At the HSE06 level, Al2 O6 Sr1 Ti1 (R32) shows a calculated direct gap Eg,dir of 3.220 eV.